{"formula": "cubic perovskite SrFeO3", "sg": "Pm-3m, No. 221", "xc": "r²SCAN", "density of states within about 0.4 eV of the Fermi level [states/eV per atom]": 0.165, "spin polarisation near the Fermi level [%]": 11.17, "largest spin moment on one atom [μB]": 3.291, "experiment": "ordered moment = 2.7 μB (cubic perovskite, for Fe, 77 K, stoichiometric, helical order)"}
{"formula": "Al1 Si2 Sr2", "sg": "C2/m, No. 12", "xc": "r²SCAN", "shear modulus [GPa]": 32.9, "Young's modulus [GPa]": 79.7, "Poisson ratio": 0.21, "density [g/cm³]": 3.27, "hydrostatic bulk modulus [GPa]": 44.0, "universal anisotropy index": 0.49}